Simulation summary

| Crystal | Space group | Case | Functional | Result |
|---|---|---|---|---|
| Al₃TiN₄ | Pm3̄m | N(1s) photoemission peak, reference: TiN, in space group 225 | r²SCAN | E_B referred to the Fermi level 398.03 eV; XPS binding energy shift 0.86 eV; initial-state term of the binding energy shift ΔE_B 0.13 eV; final-state contribution to the core-level shift 0.73 eV |
| Sr₅Pt₂Ag | I4/mcm | Ag(3d5/2) photoemission peak | HSE06 | E_B referred to the Fermi level 366.39 eV |
| Cu₂HgSnSe₂S₂ | C2 | Sn(3d) photoemission peak, reference: white tin, in space group 141 | r²SCAN | E_B referred to the Fermi level 486.09 eV; XPS binding energy shift 1.19 eV; initial-state term of the binding energy shift ΔE_B 0.80 eV; final-state contribution to the core-level shift 0.39 eV |
| TiTa₃N₄ | Pm3̄m | Ta(4f7/2) photoemission peak | HSE06 | E_B referred to the Fermi level 23.94 eV |
| WTe2 | Pmn21 | Te 3d core level, reference: NiTe2, in space group 164 | r²SCAN | E_B referred to the Fermi level 572.59 eV; XPS binding energy shift -0.03 eV; initial-state term of the binding energy shift ΔE_B -0.56 eV; final-state contribution to the core-level shift 0.53 eV |
| Ti6Ni7Al16 | Fm-3m | Al 2p core level, reference: aluminium, in space group 225 | r²SCAN | E_B referred to the Fermi level 72.10 eV; XPS binding energy shift -0.60 eV; initial-state term of the binding energy shift ΔE_B -0.92 eV; final-state contribution to the core-level shift 0.32 eV |
| α-Ti₂Se | - | Ti(2p) photoemission peak, reference: titanium, in space group 194 | r²SCAN | E_B referred to the Fermi level 453.76 eV; XPS binding energy shift -0.04 eV; initial-state term of the binding energy shift ΔE_B 0.05 eV; final-state contribution to the core-level shift -0.09 eV |
| A15 Mo₃Si | - | Mo(3d5/2) photoemission peak | HSE06 | E_B referred to the Fermi level 226.77 eV |